Computed values

With r2SCAN meta-GGA, we obtain for a (101)-oriented surface of Mg2Ga4Sn (I4/mmm) a γ_surf of 0.67 J m-2.